Calculated properties

## tetragonal KLi2AgI4 (potassium lithium silver iodide) (I-42m)
HSE06 results
calculated Eg (direct): 4.30 eV
calculated band gap with SOC: 3.99 eV
calculated spin-orbit-corrected direct band-gap energy: 3.99 eV

## monoclinic Zn3Se2S (Cc)
HSE06 results
calculated Eg (direct): 2.74 eV
calculated band gap with SOC: 2.64 eV

## monoclinic ThV2O6 (thorium vanadium oxide) (C2/m)
HSE06 results
calculated Eg (direct): 2.77 eV
calculated band gap with SOC: 2.66 eV

## 2H-WTe2 (P6_3/mmc)
HSE06 results
calculated Eg (direct): 1.36 eV

## γ-WO3, on the r2SCAN structure
HSE06 with spin-orbit coupling results
calculated Eg (direct): 2.85 eV
expt.: smallest direct gap 3.5 eV (direct optical gap, photoelectrochemical)

## monoclinic K2NaNpO4 (potassium sodium neptunium oxide) (P2/m)
HSE06 results
calculated Eg (direct): 3.47 eV

## monoclinic GdBiI6 (gadolinium bismuth iodide) (C2)
HSE06 results
calculated Eg (direct): 3.63 eV
calculated band gap with SOC: 2.91 eV

## orthorhombic ZnScCrO4 (zinc scandium chromium oxide) (Imma)
HSE06 results
calculated Eg (direct): 4.76 eV

## monoclinic C6H8N4S (C2/c)
HSE06 results
calculated Eg (direct): 3.93 eV
calculated band gap with SOC: 3.90 eV

## tetragonal Tl2CdSnTe4 (thallium cadmium tin telluride) (I-42m)
HSE06 results
calculated Eg (direct): 0.92 eV
calculated band gap with SOC: 0.68 eV
calculated spin-orbit-corrected direct band-gap energy: 0.76 eV

## Na2LiAsBr6 (R3)
HSE06 results
calculated Eg (direct): 4.08 eV
calculated band gap with SOC: 3.90 eV
calculated spin-orbit-corrected direct band-gap energy: 3.98 eV

## hexagonal ordered WTe0.5Se1.5 (P-6m2)
HSE06+D3 results
calculated Eg (direct): 1.46 eV
calculated band gap with SOC: 0.94 eV
theoretical density: 10.18 g/cm^3
energy relative to competing phases: 24 meV per atom

## orthorhombic Cs2Cu2TiTe4 (cesium copper titanium telluride) (C222)
HSE06 results
calculated Eg (direct): 2.01 eV
calculated band gap with SOC: 1.54 eV

## rhombohedral ScCl3 (scandium chloride) (R-3)
PBE0 results
calculated Eg (direct): 6.27 eV

## orthorhombic TiFe2Bi2PbO9 (Cmm2)
HSE06 results
calculated Eg (direct): 3.53 eV
calculated band gap with SOC: 2.71 eV

## Y2O2Se (P-3m1)
HSE06 results
calculated Eg (direct): 3.40 eV

## monoclinic Sc2WN4 (scandium tungsten nitride) (P2/c)
r²SCAN results
calculated Eg (direct): 1.18 eV

## triclinic MnNa2P2O7 (P1)
HSE06 results
calculated Eg (direct): 4.82 eV

## trigonal MgZn2P2 (magnesium zinc phosphide) (P-3m1)
r²SCAN results
calculated Eg (direct): 1.72 eV

## Bi12SiO20 (I23)
HSE06+D3 results
calculated Eg (direct): 3.95 eV

## monoclinic Nd2Ti4O11 (neodymium titanium oxide) (C2/c)
HSE06 results
remark: 4f levels left out
calculated Eg (direct): 4.92 eV

## orthorhombic Cu2VO3 (copper vanadium oxide) (Pccm)
r²SCAN+U results
calculated Eg (direct): 0.47 eV

## BaSr2Sc2O6 (I4/mmm)
HSE06 results
calculated Eg (direct): 3.36 eV
calculated band gap with SOC: 3.36 eV

## SmOF (R-3m)
HSE06 results
remark: 4f levels left out
calculated Eg (direct): 6.24 eV

## rhombohedral Cs3Sc3ZrS8 (cesium scandium zirconium sulfide) (R-3m)
HSE06 results
calculated Eg (direct): 2.30 eV
calculated band gap with SOC: 2.26 eV

## C14H10CdN6S2 (P-1)
HSE06 results
calculated Eg (direct): 2.88 eV
calculated band gap with SOC: 2.81 eV

## rhombohedral CrSiSe3 (R-3)
r²SCAN+rVV10 results
calculated Eg (direct): 1.73 eV

## tetragonal Bi2ErO4I (P4/mmm)
GW (G₀W₀@r²SCAN) results
remark: 4f levels left out
calculated Eg (direct): 3.25 eV
Z(VBM): 0.79
renormalisation factor Z at the conduction-band minimum: 0.83

## tetragonal Cd2S2O4 (I-42d)
HSE06 results
calculated Eg (direct): 4.11 eV
calculated band gap with SOC: 4.10 eV
theoretical density: 3.98 g/cm^3
energy relative to competing phases: 39 meV per atom

## monoclinic Cu2S3O12 (C2/c)
HSE06 results
calculated Eg (direct): 1.55 eV
calculated band gap with SOC: 1.49 eV

## cubic Cd3BeS4 (cadmium beryllium sulfide) (P-43m)
HSE06 results
calculated Eg (direct): 2.76 eV
calculated band gap with SOC: 2.76 eV

## monoclinic Cu2HfTe3 (copper hafnium telluride) (P2_1/m)
HSE06 results
calculated Eg (direct): 0.52 eV
calculated band gap with SOC: 0.43 eV
calculated spin-orbit-corrected direct band-gap energy: 0.52 eV